| Formula | Space group | Functional | HSE06 band gap including spin–orbit coupling [eV] | HSE06 topological band gap [eV] |
|---|---|---|---|---|
| pilsenite (Bi₄Te₃) | - | HSE06 with spin-orbit coupling | 0.00 | 0.00 |
| BiHgK | P6₃/mmc | HSE06 with spin-orbit coupling | 0.73 | 0.73 |